| Crystal | Symmetry | Method | Result |
|---|---|---|---|
| La2Y3Pt2 | C2/m | r2SCAN | density of states at the Fermi level with spin-orbit coupling 0.89 per eV per atom; atomisation energy per atom including spin-orbit effects 5.13 eV atom⁻¹ |
| Ca2 Sb4 Sc3 | P21/c | r²SCAN+rVV10 | density of states at the Fermi level with spin-orbit coupling 0.45 per eV per atom |
| Ga1 Mg1 Ni1 Pt1 | I-4m2 | r2SCAN | density of states at the Fermi level with spin-orbit coupling 0.29 per eV per atom |
| Ag1 Ca5 Pt4 | P4/mmm | r2SCAN | density of states at the Fermi level with spin-orbit coupling 0.19 per eV per atom |
| Ag1 Ga2 Hf1 | P4/mmm | r2SCAN | density of states at the Fermi level with spin-orbit coupling 0.30 per eV per atom |
| Ag1 Mn2 Se4 Sn1 | I-42m | r²SCAN+rVV10 | density of states at the Fermi level with spin-orbit coupling 0.03 per eV per atom |
| YHf | P-6m2 | r2SCAN | density of states at the Fermi level with spin-orbit coupling 1.30 per eV per atom; atomisation energy per atom including spin-orbit effects 4.85 eV atom⁻¹ |
| SrNiAuSn2 | P4/nmm | r2SCAN | density of states at the Fermi level with spin-orbit coupling 0.42 per eV per atom |